r2SCAN+rVV10 run on NiAl(110) coating on rock salt-structured TaN(001) finished: Young–Dupré contact angle = 75.2 °, interface distance d_int = 2.05 Å